Compound; Symmetry; Functional; Result; experiment
C2H3CdCl2N3S; P21/c, #14; r2SCAN+rVV10; "shear modulus 8.7 GPa; Young's modulus 22.8 GPa; Poisson ratio 0.31; density 2.76 g/cm³; hydrostatic bulk modulus 17.7 GPa; universal anisotropy index 3.1"; -
H6O2ZrF6; C2/c, #15; r2SCAN+rVV10; "shear modulus 19.5 GPa; Young's modulus 50.0 GPa; Poisson ratio 0.28; density 2.99 g/cm³; hydrostatic bulk modulus 32.9 GPa; universal anisotropy index 2.8"; -
LuSiBO5; P21/c; r2SCAN; "shear modulus 91 GPa; Young's modulus 230 GPa"; -
Zn4V2O9; P21; r2SCAN+U; "shear modulus 36 GPa; Young's modulus 98 GPa"; -
strontium nickel platinum silicide Sr2NiPt3Si4; P-4m2, #115; r2SCAN; "shear modulus 47.1 GPa; Young's modulus 125 GPa; Poisson ratio 0.33; density 8.64 g/cm³; hydrostatic bulk modulus 119 GPa; universal anisotropy index 0.80"; -
V-Co-Al compound VCoAl; Cmcm, #63; PBEsol; "shear modulus 115 GPa; Young's modulus 288 GPa"; -
potassium yttrium oxide KYO2; R-3m, #166; r2SCAN; "shear modulus 54.9 GPa; Young's modulus 137 GPa; Poisson ratio 0.24; density 4.15 g/cm³; hydrostatic bulk modulus 87.3 GPa; universal anisotropy index 0.66"; -
Sc-Zr-In compound Sc6ZrIn; P4/mmm, #123; r2SCAN; "shear modulus 35.7 GPa; Young's modulus 90.1 GPa; Poisson ratio 0.26; density 4.15 g/cm³; hydrostatic bulk modulus 63.4 GPa; universal anisotropy index 1.6"; -
MnRh2Ga3; P4/mmm; r2SCAN; "shear modulus 65.8 GPa; Young's modulus 172 GPa; Poisson ratio 0.31; density 9.50 g/cm³; hydrostatic bulk modulus 150 GPa; universal anisotropy index 0.85"; -
La-Y-Rh-Cu compound LaYRhCu; Amm2, #38; r2SCAN; "shear modulus 20.3 GPa; Young's modulus 55.7 GPa; Poisson ratio 0.37; density 7.17 g/cm³; hydrostatic bulk modulus 72.2 GPa; universal anisotropy index 0.71"; -
SrSCl; Immm; r2SCAN+rVV10; "shear modulus 15 GPa; Young's modulus 38 GPa"; -
C20H36N4O10; P-1, #2; r2SCAN+rVV10; "shear modulus 8.7 GPa; Young's modulus 22.8 GPa; Poisson ratio 0.31; density 1.42 g/cm³; hydrostatic bulk modulus 14.1 GPa; universal anisotropy index 11"; -
MnSnF4; P-1; r2SCAN+U; "shear modulus 24.0 GPa; Young's modulus 54.8 GPa; Poisson ratio 0.14; density 4.73 g/cm³; hydrostatic bulk modulus 22.6 GPa; universal anisotropy index 1.0"; -
Sc3N2; R-3m; r2SCAN; "shear modulus 58.8 GPa; Young's modulus 152 GPa; Poisson ratio 0.29; density 3.80 g/cm³; hydrostatic bulk modulus 122 GPa; universal anisotropy index 5.1"; -
sodium indium aluminum fluoride NaIn2AlF6; Fm-3m, #225; r2SCAN; "shear modulus 12 GPa; Young's modulus 33 GPa"; -
chromium boride Cr3B2; P4/mbm, #127; r2SCAN; "shear modulus 213 GPa; Young's modulus 496 GPa"; -
Mn3Sn3Te2O16; Cm; r2SCAN+U; "shear modulus 51.6 GPa; Young's modulus 134 GPa; Poisson ratio 0.30; density 5.57 g/cm³; hydrostatic bulk modulus 111 GPa; universal anisotropy index 0.27"; -
cerium boride CeB2; P6/mmm, #191; r2SCAN; "shear modulus 140 GPa; Young's modulus 322 GPa"; -
hafnium nickel indium antimonide Hf2Ni2InSb; I-42d, #122; r2SCAN; "shear modulus 82.6 GPa; Young's modulus 206 GPa; Poisson ratio 0.25; density 10.5 g/cm³; hydrostatic bulk modulus 136 GPa; universal anisotropy index 0.04"; -
MnSeO4; Pnma, #62; r2SCAN+U; "shear modulus 30.8 GPa; Young's modulus 79.3 GPa; Poisson ratio 0.29; density 4.04 g/cm³; hydrostatic bulk modulus 58.1 GPa; universal anisotropy index 0.35"; density = 4.077 g/cm³ (β, ZnSO4 type, X-ray density)
lanthanum magnesium titanium oxide La2MgTiO6; P21/c, #14; r2SCAN; "shear modulus 91 GPa; Young's modulus 229 GPa"; -
Hf-Mn compound HfMn3; I4mm, #107; r2SCAN; "shear modulus 35 GPa; Young's modulus 92 GPa"; -
Fe3Si2O8; P21/c; r2SCAN+U; "shear modulus 68 GPa; Young's modulus 175 GPa"; -
C10H16N2O4; P21, #4; r2SCAN+rVV10; "shear modulus 3.5 GPa; Young's modulus 9.6 GPa; Poisson ratio 0.37; density 1.35 g/cm³; hydrostatic bulk modulus 11.8 GPa; universal anisotropy index 1.9"; -
NaAlSiO4; Pca21; r2SCAN; "shear modulus 38.4 GPa; Young's modulus 95.1 GPa; Poisson ratio 0.24; density 2.55 g/cm³; hydrostatic bulk modulus 60.2 GPa; universal anisotropy index 0.30"; "NaAlSiO4 (calcium ferrite type, Pnma): bulk modulus = 220 GPa; NaAlSiO4 (nepheline, P63): shear modulus = 31.2 GPa (natural mineral, Vishnevya Mts), Young's modulus = 70.1 GPa (natural mineral, Southeast Tuva), Poisson's ratio = 0.24 (natural mineral, Southeast Tuva); NaAlSiO4 (nepheline, hexagonal, P63): density = 2.623 g/cm³ (298 K)"
Li-Pb compound LiPb3; I4/mmm, #139; r2SCAN; "shear modulus 7 GPa; Young's modulus 19 GPa"; -
TcFe12; R-3; r2SCAN; "shear modulus 63 GPa; Young's modulus 168 GPa"; -
sodium indium telluride NaInTe2; I-42d, #122; r2SCAN+rVV10; "shear modulus 5 GPa; Young's modulus 14 GPa"; -
lanthanum hafnium oxide La2HfO5; Pnma, #62; r2SCAN; "shear modulus 63.1 GPa; Young's modulus 166 GPa; Poisson ratio 0.31; density 7.16 g/cm³; hydrostatic bulk modulus 144 GPa; universal anisotropy index 0.14"; -
Fe-Ga compound Fe6Ga5; C2/m, #12; r2SCAN; "shear modulus 67 GPa; Young's modulus 172 GPa"; -
yttrium vanadium oxide Y2VO5; C2/c, #15; r2SCAN+U; "shear modulus 49.8 GPa; Young's modulus 127 GPa; Poisson ratio 0.28; density 4.57 g/cm³; hydrostatic bulk modulus 93.1 GPa; universal anisotropy index 0.88"; -
AgCO3; C2/c, #15; r2SCAN; "shear modulus 24 GPa; Young's modulus 65 GPa"; -